Calculated properties

Crystal  Space group  System  Functional  Remark  Result
Fr2KPdF6  I4/mmm  -  DFT-r2SCAN  -  principal component of the electric field gradient at the francium site 5.61 ×10²¹ V/m²; Fr-site field-gradient asymmetry parameter 0.00; principal component of the electric field gradient at the potassium site -1.27 ×10²¹ V/m²; K-site field-gradient asymmetry parameter 0.00; magnitude of the K quadrupole coupling constant 1.86 MHz; highest-frequency K NQR line 0.928 MHz
Co3Pt  Cmmm  -  DFT-r2SCAN  -  Bader volume averaged over Co sites 10.8 Å3; Bader volume averaged over Pt sites 16.6 Å3
TaFe2Rh  I4/mmm  -  DFT-PBEsol  -  lowest q = 0 optical phonon frequency ν_opt (minus sign if imaginary) 134.2 1/cm
BaTeSe3(011)  Pnma  outermost layer Se, subsurface Ba, from the bulk band edges  r2SCAN+rVV10  -  E_vac − E_CBM 3.40 eV
LaYRh4Sn2  P-6m2  -  DFT-r2SCAN  -  total DOS at the Fermi energy calculated with SOC 0.52 per eV per atom
Ag(111)/1L-PtTe2 junction  -  -  r2SCAN+rVV10  -  unrelaxed work of adhesion 0.966 J/m2; sheet-to-surface distance 2.66 Å; contact work function 4.39 eV
NaPO3  P-1  Na self-interstitial (Na_i)  r2SCAN with HSE06 band edges  further charges may be stable  number of unpaired spins in charge state +1 0.00; number of unpaired spins in charge state 0 1
ZrPd2Cu  I4/mmm  -  BEEF-vdW  doubtful: it includes the strain energy of another functional's geometry  ΔE_f -0.57 eV/atom
Mg3RhIn3Ge2  P-62m  -  DFT-r2SCAN  -  bandwidth of hyperbolic dispersion 0.00 eV; average interband contribution to Im(ε) in the 800–2500 nm range 21
Y4BiS2  Cmcm  -  r2SCAN+rVV10  -  principal component of the electric field gradient at the bismuth site -33.9 ×10²¹ V/m²; Bi-site field-gradient asymmetry parameter 0.63; magnitude of the Bi quadrupole coupling constant 346 MHz; highest-frequency Bi NQR line 55.8 MHz; principal component of the electric field gradient at the sulfur site -1.57 ×10²¹ V/m²; S-site field-gradient asymmetry parameter 0.94
NaC4N3  P-1  O substituting for N (site 1 of 3), 1 in 18  DFT-r2SCAN  -  substitution energy E_sub -1.10 eV
Na3Pa2NpSe6  C2/m  -  r2SCAN+rVV10  -  Pa spin moment magnitude (with SOC) 1.24 μB; Np spin moment magnitude (with SOC) 3.57 μB; total spin mag. moment incl. SO coupling 7.75 μB per formula unit
LaMg4Pd(101)  Pmma  outermost layer Mg, subsurface La and, on the other side, outermost layer La, subsurface Mg  DFT-r2SCAN  -  mean E_surf 0.92 J/m2; mean direction-averaged surface stress (tensile positive) 0.5 N/m
CuTa2S4  P3m1  -  r2SCAN+rVV10  metallic, and in good metals electrons carry most of the heat  Pugh ratio (K/G) 1.86; speed of longitudinal sound waves 4.11 km/s; transverse wave speed c_T 2.30 km/s; mean sound speed 2.56 km/s; θ_Debye 293 K; κ_min 0.72 W m-1 K-1
AgBi2InS5  Cmc2_1  electron transport  HSE06 + SOC  -  thermoelectric power (TEP) at 600 K with doping of 1e+18 per cubic centimetre -581 μV K⁻¹; thermoelectric power (TEP) at 600 K with doping of 1e+19 per cubic centimetre -384 μV K⁻¹; thermoelectric power (TEP) at 600 K with doping of 1e+20 per cubic centimetre -200 μV K⁻¹; thermoelectric power (TEP) at 600 K with doping of 1e+21 per cubic centimetre -78 μV K⁻¹
CsKNpCl6  P-31c  -  r2SCAN+U  -  average volume per atom 35.9 Å³ per atom